PBEsol predicts that In2Al in #12 (at the lattice parameters of In2Sn) has a min. optical phonon freq. at Γ (imag. as negative) of 30.96 cm⁻¹.
revTPSS gives ZnThN2 in #59 (remark: doubtful: it includes the strain energy of another functional's geometry) a formation enthalpy of -0.8 eV per atom.
r²SCAN+rVV10 gives C18H14ClN3O3 in #2 a distance between the nearest hydrogen and oxygen atoms of 0.97 angstrom, a distance between the nearest hydrogen and nitrogen atoms of 1.01 angstrom, a distance between the nearest carbon and hydrogen atoms of 1.08 angstrom, a distance between the nearest carbon and nitrogen atoms of 1.16 angstrom, a distance between the nearest carbon and oxygen atoms of 1.24 angstrom and a dNN(C–C) of 1.37 angstrom.
r2SCAN gives Ca2Mg7 in #166 a plasma energy of 4.16 eV, a square root of the mean-square Fermi velocity of 5.83 ×10⁵ m/s, a bulk resistivity × electron mean free path of 18.3 ×10⁻¹⁶ Ω m², a minimum plasma frequency of 3.91 eV, a largest principal value of ωp of 4.28 eV and a resistivity scaling figure of merit ρλ for the best axis of 17.7 ×10⁻¹⁶ Ω m².